First-principles data

* CdAlSbS [#160], oxygen at the antimony position: r2SCAN+rVV10 with HSE06 band edges ZPL (h⁺ capture at q = -1) 0.75 eV, classical barrier for nonradiative hole capture in charge state -1 0.01 eV
* LaInS₂ [#160]: DFT-HSE06 calculated minimum vertical gap between the valence and conduction bands 2.60 eV, calculated E_gap with SO coupling 1.93 eV
* In₄Sb₃Se [#121]: DFT-r2SCAN T_c (μ* = 0.10) 0.47 K, T_c (μ* = 0.16) 0.11 K
* cubic Cs₂GeF₆(111)/palmierite-type Ba₃P₂O₈(0001) interface: r2SCAN+rVV10 work of separation W_sep 0.310 J/m^2, shortest interfacial contact distance 3.00 Å, interface dipole Δ -0.00127 eV